DFT results

Q: What does r2SCAN+rVV10 give for Br₂F₅ in P1̄, #2?
A: The electron effective mass along an axis tilted 16 degrees from [110] is 12 mₑ and the electron effective mass along an axis tilted 7 degrees from [11̄0] is 17 mₑ.

Q: What does r2SCAN+rVV10 give for Rb₂TcBr₄Cl₂ in I4/mmm, #139?
A: The in-plane (ab) electron effective mass is 3.1 mₑ and the electron effective mass along c is 1.9 mₑ.

Q: What does r2SCAN+rVV10 give for YVSe₂S₂ in P1̄, #2?
A: The me* along b is 1.1 mₑ, the electron eff. mass (4° off the (100) normal) is 2.5 mₑ and the electron effective mass at 3° from c* is 43 mₑ.

Task: estimate the r2SCAN+rVV10 result for Cs2RbBAs2 in C2/c.
Answer: electron effective mass along an axis tilted 11 degrees from [101̄] 0.37 mₑ, electron effective mass along an axis tilted 10 degrees from [101] 0.62 mₑ and me* along b 1.7 mₑ

Task: estimate the r2SCAN+rVV10 result for BaBi2S4 in P-6.
Answer: in-plane (ab) electron effective mass 8.4 mₑ and electron effective mass along c 0.18 mₑ

Task: estimate the r2SCAN result for Ra₃HgNb₂O₉ in P3̄m1, #164.
Answer: in-plane (ab) electron effective mass 0.94 mₑ and electron effective mass along c 1.6 mₑ

Q: What does r2SCAN+U give for Bi₄FeAl₇O₁₈ in P2, #3?
A: The electron effective mass along c is 42 mₑ.

Task: estimate the r2SCAN+U result for ZnNiGe₂O₆ in P2₁/c, #14.
Answer: electron effective mass along a direction 24° from [001] 0.32 mₑ, electron effective mass along an axis tilted 5 degrees from [101] 0.34 mₑ and me* along b 0.35 mₑ